Computed values

r2SCAN+rVV10 with HSE06 band edges gives Pm-3m LaAlO3(100) on P4/nmm SnO(001) a valence offset (film less substrate) of -3.23 eV and a conduction offset (film less substrate) of 1.40 eV.

r2SCAN+rVV10 with HSE06 band edges gives the monoclinic LuNbO4(110)/hexagonal BeO(11-20) heterojunction a valence offset (film less substrate) of 0.492 eV and a conduction offset (film less substrate) of -3.90 eV.

r2SCAN+rVV10 with HSE06 band edges gives the tetragonal NbO2(100)/tetragonal YPO4(100) heterojunction a valence offset (film less substrate) of 3.81 eV and a conduction offset (film less substrate) of -2.54 eV.

r2SCAN+rVV10 with HSE06 band edges gives the orthorhombic AlInN2(100) [wurtzite (11-20)]/cubic GaP(110) heterojunction a valence offset (film less substrate) of -0.651 eV and a conduction offset (film less substrate) of -0.349 eV.

r2SCAN+rVV10 with HSE06 band edges gives the trigonal CaI2(0001)/hexagonal PbI2(0001) [4H polytype] heterojunction a valence offset (film less substrate) of -0.453 eV and a conduction offset (film less substrate) of 1.63 eV.

r2SCAN+rVV10 with HSE06 band edges gives the rhombohedral CuInO2(11-20)/hexagonal WSe2(0001) heterojunction a valence offset (film less substrate) of 0.101 eV and a conduction offset (film less substrate) of 0.372 eV.

r2SCAN+rVV10 with HSE06 band edges gives the cubic CaO(100)/TiO2(100) (P4_2/mnm) heterojunction, fit 2 a valence offset (film less substrate) of 2.22 eV and a conduction offset (film less substrate) of 4.16 eV.

r2SCAN+rVV10 gives the tetragonal ZnSnP2(101)/tetragonal AgInS2(101) heterojunction, fit 2 (remark: this method missed its lab check) a valence offset (film less substrate) of 0.40 eV and a conduction offset (film less substrate) of 0.89 eV.

r2SCAN+rVV10 with HSE06 band edges gives the cubic LiAlSi(110)/cubic ZnTe(110) heterojunction a valence offset (film less substrate) of 0.754 eV and a conduction offset (film less substrate) of -0.817 eV.

r2SCAN+rVV10 with HSE06 band edges predicts that P-3m1 HfS2(0001) on Pmn21 Ag3PS4(010) has a valence offset (film less substrate) of -1.22 eV and a conduction offset (film less substrate) of -1.67 eV.

r2SCAN+rVV10 with HSE06 band edges gives the tetragonal MgF2(110)/tetragonal Cu2CdSnTe4(001) heterojunction a valence offset (film less substrate) of -6.74 eV and a conduction offset (film less substrate) of 2.38 eV.

r2SCAN+rVV10 with HSE06 band edges gives the monoclinic Ta2O5(100)/trigonal BaSb2O6(10-11) heterojunction a valence offset (film less substrate) of 0.541 eV and a conduction offset (film less substrate) of 0.363 eV.

r2SCAN+rVV10 with HSE06 band edges predicts that P63/mmc Sc2O2S(0001) on P-3m1 La2O3(0001) has a valence offset (film less substrate) of 1.27 eV and a conduction offset (film less substrate) of -0.766 eV.

r2SCAN+rVV10 with HSE06 band edges gives the hexagonal BeO(10-10)/rhombohedral KDyS2(10-14) heterojunction (remark: 4f levels left out) a valence offset (film less substrate) of -2.27 eV and a conduction offset (film less substrate) of 4.16 eV.

r2SCAN+rVV10 with HSE06 band edges gives Fm-3m CaF2(110) on P2/c GdTaO4(010), fit 2 (remark: 4f levels left out) a valence offset (film less substrate) of -1.54 eV and a conduction offset (film less substrate) of 2.35 eV.

r2SCAN+rVV10 with HSE06 band edges predicts that the hexagonal MoS2(0001)/monoclinic XeF4(10-2) heterojunction has a valence offset (film less substrate) of 3.91 eV and a conduction offset (film less substrate) of 0.70 eV.

r2SCAN+rVV10 with HSE06 band edges predicts that the hexagonal WSe2(0001)/hexagonal PbI2(0001) [4H polytype] heterojunction has a valence offset (film less substrate) of 1.18 eV and a conduction offset (film less substrate) of 0.396 eV.

r2SCAN+rVV10 with HSE06 band edges gives Fm-3m SrF2(110) on R-3c AlF3(11-20), fit 2 a valence offset (film less substrate) of 1.03 eV and a conduction offset (film less substrate) of -0.644 eV.

r2SCAN+rVV10 with HSE06 band edges predicts that the monoclinic MgMoO4(110)/tetragonal LaOF(100) heterojunction has a valence offset (film less substrate) of -0.851 eV and a conduction offset (film less substrate) of -2.13 eV.

r2SCAN+rVV10 with HSE06 band edges predicts that the cubic GaSb(110)/monoclinic ScNbO4(110) heterojunction has a valence offset (film less substrate) of 4.16 eV and a conduction offset (film less substrate) of -0.366 eV.

r2SCAN+rVV10 with HSE06 band edges predicts that F-43m CdTe(100) on Pmn21 Te2SO7(010) has a valence offset (film less substrate) of 4.25 eV and a conduction offset (film less substrate) of 0.716 eV.

r2SCAN+rVV10 with HSE06 band edges predicts that the cubic MgAl2O4(111)/monoclinic Ta2O5(100) heterojunction has a valence offset (film less substrate) of 0.0408 eV and a conduction offset (film less substrate) of 2.62 eV.

r2SCAN+rVV10 with HSE06 band edges predicts that the tetragonal HgCdTe2(001) [zincblende (100)]/tetragonal ZnSb2O6(100) heterojunction has a valence offset (film less substrate) of 3.37 eV and a conduction offset (film less substrate) of 0.986 eV.

r2SCAN+rVV10 with HSE06 band edges predicts that Fm-3m CaF2(111) on P21/c La2SiO5(010) has a valence offset (film less substrate) of -2.98 eV and a conduction offset (film less substrate) of 0.273 eV.

r2SCAN+rVV10 with HSE06 band edges predicts that P63/mmc WS2(0001) on Fd-3m MgAl2O4(111) has a valence offset (film less substrate) of 0.30 eV and a conduction offset (film less substrate) of -5.46 eV.

r2SCAN+rVV10 with HSE06 band edges predicts that the orthorhombic GeS(001)/cubic CdTe(110) heterojunction has a valence offset (film less substrate) of 0.37 eV and a conduction offset (film less substrate) of 0.76 eV.

r2SCAN+rVV10 with HSE06 band edges gives the orthorhombic Ba3P4(110)/cubic InP(110) heterojunction a valence offset (film less substrate) of 0.714 eV and a conduction offset (film less substrate) of 0.403 eV.

r2SCAN+rVV10 with HSE06 band edges gives the rhombohedral InSe(0001)/orthorhombic Sr2SnS4(010) heterojunction a valence offset (film less substrate) of -0.108 eV and a conduction offset (film less substrate) of -2.57 eV.

r2SCAN+rVV10 with HSE06 band edges gives the cubic GeTe(100)/tetragonal MgF2(100) heterojunction a valence offset (film less substrate) of 6.88 eV and a conduction offset (film less substrate) of -2.47 eV.

r2SCAN+rVV10 with HSE06 band edges predicts that the hexagonal BN(0001)/cubic Mg2Si(111) heterojunction has a valence offset (film less substrate) of -3.71 eV and a conduction offset (film less substrate) of 1.27 eV.

r2SCAN+rVV10 with HSE06 band edges predicts that the cubic BaO(100)/orthorhombic V2MoO8(100) heterojunction has a valence offset (film less substrate) of 0.558 eV and a conduction offset (film less substrate) of 1.84 eV.

r2SCAN+rVV10 with HSE06 band edges predicts that the orthorhombic ZnGeN2(010)/cubic AlP(110) heterojunction has a valence offset (film less substrate) of -1.00 eV and a conduction offset (film less substrate) of 0.00 eV.